Calculations on substitutional Nb on the Si site in FeSi-type CoSi (substituted fraction x = 1/16) with HSE06 yield a calculated electronic gap between occupied and empty levels of 0.000 eV. With r2SCAN+U+rVV10, we obtain for Ag2CoF5 (Pbam) a formation energy from the elements of -1.65 eV atom⁻¹. With r2SCAN+rVV10, we obtain for BrClCr2Te2 (No. 25) (calculated at 600 K) (remark: metallic, and in good metals electrons carry most of the heat; the lattice part leaves out scattering by electrons, so may be too high) a lattice thermal conductivity κ_L of an individual 100 nm crystallite along the a axis of 4.7 W/m·K, a lattice thermal conductivity κ_L of an individual 100 nm crystallite along the b axis of 2.2 W/m·K and a lattice thermal conductivity along the c axis within a single 100 nm grain of 0.35 W/m·K. Calculations on holes in CdUO4 (Cmmm) with r2SCAN+SOC (remark: The holes are so heavy that they may hop rather than move in bands, which the calculation assumes) yield a maximum PF/τ at 300 K of 16 ×10¹⁰ W/(m K² s), a maximum PF/τ at 600 K of 22 ×10¹⁰ W/(m K² s) and a maximum PF/τ at 900 K of 23 ×10¹⁰ W/(m K² s). Calculations on Mn2AuGa (P4/mmm) with r2SCAN yield a magnetic moment per atom of 0.00 μB per atom. Calculations on hexagonal CW (No. 187) (under uniaxial strain of -3% in the [11-20] direction) with HSE06 yield a near-Fermi-level density of states (DOS, window half-width ≈ 0.2 eV) of 0.089 states/eV per atom, an energy difference ΔE with respect to the unstrained lattice of 22.16 meV/atom and a uniaxial tensile stress (negative in compression) of -23.75 GPa. Calculations on BiSnTe2 (No. 63) with r2SCAN+rVV10 yield a reflectance dip wavelength of 670 nm and a reflectance at the dip of 64 %. Calculations on AgCo2Zr6 (No. 71) with r2SCAN yield an orbital-resolved DOS at E_F for Zr 4d (eV⁻¹ per Zr atom) of 0.91, an orbital-resolved DOS at E_F for Co 3d (eV⁻¹ per Co atom) of 0.46 and an orbital-resolved DOS at E_F for Ag 4d (eV⁻¹ per Ag atom) of 0.083. With r2SCAN, we obtain for the (10-10) facet of GaLa3MnS7 (No. 173) (terminated by half a plane of Mn, with S beneath, from the bulk band edges) an E_vac − E_CBM of 2.76 eV. With r2SCAN, we obtain for As2BaNiRh (No. 119) a G-modulus of 22.7 GPa, a Young's modulus of 61.4 GPa, a Poisson ratio of 0.35, a volumetric mass density of 7.10 g/cc, a bulk modulus under hydrostatic loading of 70.3 GPa and a universal elastic anisotropy (A_U) of 2.1. Calculations on Mo2O6V (No. 136) with r2SCAN yield a mean atomic volume of 10.6 Å³ per atom. Calculations on AlNi2 (No. 36) with HISS yield a min. optical phonon freq. at Γ (imag. as negative) of 90.00 cm-1.